Task: estimate the r2SCAN+rVV10 result for AgAs2Ba2Cu (P-6m2).
Answer: electrons per atom (filled shells, As 4s) 1.8, band centre from the valence band top (filled shells, As 4s) -10.79 eV, electrons per atom (filled shells, As 4p) 4.7 and band centre from the valence band top (filled shells, As 4p) -2.60 eV

Q: What does r2SCAN+U+rVV10 give for Br8Mn7O18Sb10 (P-1)?
A: The electron mass (at 4° from b) is 0.78 m_e, the electron mass (at 14° from the normal to the bc plane) is 5.7 m_e and the electron mass (at 6° from the normal to the ab plane) is 30 m_e.

Task: estimate the r²SCAN result for C substituting for N in HfMoN (P3m1) (1 in 9) (remark: doubtful).
Answer: substitution energy 0.73 eV

Task: estimate the SG4 result for BeHg4S2Se3 (Imm2) (at a pressure of 1 GPa).
Answer: volume 24.3 Å³/atom

Q: What does r2SCAN+rVV10 give for the (20-21) surface of TiP (P63/mmc)?
A: The surface energy is 1.76 J/m2.

Q: What does r2SCAN+U give for Fe3O13P3Sr (P21/m)?
A: The theoretical band gap is 2.31 eV.

Q: What does r²SCAN give for As2Sc6Se3Te (C2/m)?
A: The absorption of a small sphere in water (400 to 700 nm) is 13 μm²/μm³ and the absorption of a small sphere in water (700 to 1350 nm) is 19 μm²/μm³.

Q: What does r2SCAN+U+rVV10 give for Br2Cl4Cs2W (I4/mmm)?
A: The quadrupole coupling size (Cl) is 22.7 MHz and the highest NQR line (Cl) is 11.8 MHz.

Q: What does Boltzmann equation in PET-MAD, on a structure that the potential relaxed and DFT didn't give for La3ScO6 (Ia-3) (temperature: 300)?
A: The share of the lattice thermal conductivity that is tunnelling between modes at 300 K by the Boltzmann equation in a learned potential is 17.97 %, the share of the heat-carrying phonons' scattering that is by four-phonon collisions at 300 K by the Boltzmann equation in a learned potential is 4.0 %, the free path beyond which half of the heat is carried at 300 K by the Boltzmann equation in a learned potential is 36.3 nm, the lattice thermal conductivity along a at 300 K by the Boltzmann equation in a learned potential is 3.08 W/(m K), the lattice thermal conductivity along b at 300 K by the Boltzmann equation in a learned potential is 3.08 W/(m K) and the lattice thermal conductivity along c at 300 K by the Boltzmann equation in a learned potential is 3.08 W/(m K).

Q: What does r²SCAN give for Au4Ba2MgSi3 (P-4m2)?
A: The states at the Fermi level per eV per atom of its element (Ba 5d) is 0.45, the states at the Fermi level per eV per atom of its element (Au 5d) is 0.10 and the states at the Fermi level per eV per atom of its element (Si 3p) is 0.47.

Task: estimate the r2SCAN with HSE06 band edges result for an interstitial H atom (H(i)) in beta-K2SO4-type barium orthosilicate.
Answer: transition level above valence band (+1/-1) 4.24 eV and transition level below conduction band (+1/-1) 2.18 eV

Q: What does HSE06 + spin-orbit coupling give for hole carriers in CaFe2O4-type strontium scandate?
A: The highest power factor over relaxation time (300 K) is 14 ×10¹⁰ W/(m K² s), the highest power factor over relaxation time (600 K) is 27 ×10¹⁰ W/(m K² s) and the highest power factor over relaxation time (900 K) is 34 ×10¹⁰ W/(m K² s).

Task: estimate the r2SCAN+rVV10 result for In(101) (I4/mmm) on LuMg(111) (Pm-3m), lattice match 3.
Answer: work of separation 2.35 J/m², shortest distance across 3.02 Å and contact potential 0.972 eV

Q: What does r²SCAN give for NiRh2Zn8 (Immm)?
A: The permittivity at 633 nm (ε1) is -5.8 and the permittivity at 633 nm (ε2) is 20.

Q: What does r2SCAN+rVV10 give for C4H3AgN2O (P21/c)?
A: The mean Bader basin volume (Ag) is 20.7 Å³, the mean Bader basin volume (C) is 8.0 Å³, the mean Bader basin volume (O) is 15.0 Å³, the mean Bader basin volume (N) is 12.7 Å³ and the mean Bader basin volume (H) is 4.8 Å³.

Q: What does HSE06+D3 give for CH6F6N3Bi (R-3m)?
A: The theoretical band gap is 2.38 eV.